crystal & symmetry & system & theory & remark & result \\
\hline
La3Ag5 & #43 & - & DFT-r2SCAN & - & nearest neighbours (Ag–Ag) 2.82 Å; nearest neighbours (La–Ag) 3.11 Å \\
NaPrTe2 & #227 & point defect V_Te & DD-RSH-CAM & further charges may be stable; 4f levels left out & transition level above valence band (+2/+1) 1.58 eV; transition level below conduction band (+2/+1) 0.28 eV \\
Sc2RhPtGa4 & #38 & - & DFT-r2SCAN & - & electrons per atom (filled shells, Sc 3d) 1.8; band centre from the Fermi level (filled shells, Sc 3d) -2.08 eV; electrons per atom (filled shells, Rh 4d) 8.4; band centre from the Fermi level (filled shells, Rh 4d) -2.60 eV; electrons per atom (filled shells, Pt 5d) 8.9; band centre from the Fermi level (filled shells, Pt 5d) -3.95 eV \\
Fe3Al2Si & #194 & - & DFT-r2SCAN & - & calculated band gap 0.00 eV \\